Simulation summary

rock salt lanthanum monoantimonide, (111)-oriented surface, top layer half a layer of Sb, then La
functional: r²SCAN+rVV10
perpendicular relaxation of the outermost antimony atoms away from the slab's central plane: -0.22 Å

Pd1 Si1 Ti1 [Pnma, No. 62], (001)-oriented surface, top layer Pd, then Si
functional: DFT (r2SCAN)
perpendicular relaxation of the outermost palladium atoms away from the slab's central plane: -0.13 Å

barium hexahydroxocuprate(II) [P2₁/c, No. 14], (10-1)-oriented surface, top layer H, then O
functional: DFT (r2SCAN)
perpendicular relaxation of the outermost hydrogen atoms away from the slab's central plane: -0.05 Å

SrAg [Pnma], (100) surface, ending in Sr over Ag
functional: DFT (r2SCAN)
perpendicular relaxation of the outermost strontium atoms away from the slab's central plane: -0.14 Å